Simulation summary

film of In(101) on KTaO<sub>3</sub>(110) (cubic perovskite structure) / r2SCAN+rVV10 / interfacial spacing d 2.41 Å
Ir(001) on Nb2O5(110) (B-type pentoxide structure) / r2SCAN+rVV10 / interfacial spacing d 2.03 Å
film of Pt<sub>3</sub>Sn(111) on HfSiO<sub>4</sub>(100) (zircon structure) / r2SCAN+rVV10 / interfacial spacing d 2.03 Å
monolayer PtSe2 on TaN(100) / r2SCAN+rVV10 (remark: the sheet didn't stay whole) / height of the monolayer above the substrate surface 2.59 Å / WF of the contact 3.14 eV / vacuum level with the sheet relative to that without it 1.70 eV